Q: What does mBEEF give for Ti5VAu2 (space group P-4m2)?
A: The cell volume (Z = 1) is 126.8 Å³.

Task: estimate the r2SCAN+rVV10 result for VSbO5 (space group P4_12_12, tetragonal).
Answer: cell volume 430.1 Å³ and number of formula units Z 4

Task: estimate the LDA result for the hafnium niobium titanium nitride HfNb2Ti3N6 (space group P312, trigonal).
Answer: cell volume 123.2 Å³ and number of formula units Z 1

Task: estimate the PET-MAD-S 1.6 (machine-learned potential) result for the Hf-Ir-Pt compound Hf6IrPt (space group Pm-3, cubic).
Answer: cell volume 154.5 Å³ and number of formula units Z 1

Task: estimate the r2SCAN+rVV10 result for Ti24CsB24O8N8 (space group P-6m2, hexagonal).
Answer: cell volume 676.0 Å³ and number of atoms in the cell 65

Task: estimate the PBEsol result for the zinc indium bismuth telluride ZnInBiTe (space group R3m, rhombohedral).
Answer: cell volume (hexagonal axes, Z = 3) 396.4 Å³ and volume per atom 33.03 Å³

Q: What does PBE give for the tungsten tantalum silicide W2TaSi6 (space group C2/m, monoclinic)?
A: The cell volume is 252.0 Å³ and the number of atoms in the cell is 18.

Q: What does PET-OMat-S+D3(BJ) (machine-learned potential) give for InSbS3 (space group Cm, monoclinic)?
A: The cell volume is 230.5 Å³ and the number of atoms in the cell is 10.

Q: What does r2SCAN+rVV10 give for the copper molybdenum telluride CuMo3Te6 (space group P3m1, trigonal)?
A: The cell volume (Z = 1) is 242.1 Å³.

Task: estimate the HSE06 result for RbGaH4 (space group F-43m).
Answer: cell volume (24 atoms) 445.5 Å³ and volume per atom 18.56 Å³

Q: What does r2SCAN give for the potassium manganese chloride K6MnCl8 (space group Fm-3m, cubic)?
A: The cell volume (Z = 4) is 1902 Å³.

Q: What does r2SCAN give for Nb3TiC2Ge2 (space group P3m1)?
A: The cell volume is 112.7 Å³ and the number of atoms in the cell is 8.

Q: What does HSE06 give for InAg2BS4 (space group I-4, tetragonal)?
A: The cell volume is 324.6 Å³, the number of atoms in the cell is 16 and the volume per atom is 20.29 Å³.

Q: What does revTPSS give for hexagonal Pd2Ge (space group P-62m)?
A: The cell volume (Z = 3) is 131.6 Å³.

Task: estimate the PBE+U result for MgTlVO4 (space group Pnma).
Answer: cell volume 412.2 Å³, number of atoms in the cell 28 and volume per atom 14.72 Å³

Task: estimate the HSE06 result for the Mg-Rh-Ag compound Mg4RhAg3 (space group P4/mmm, tetragonal).
Answer: cell volume 139.2 Å³, number of atoms in the cell 8 and volume per atom 17.40 Å³